Simulation summary

Crystal, Space group, Functional, C46 [GPa]
Ba2Zn3In2, #12, r²SCAN, 2.7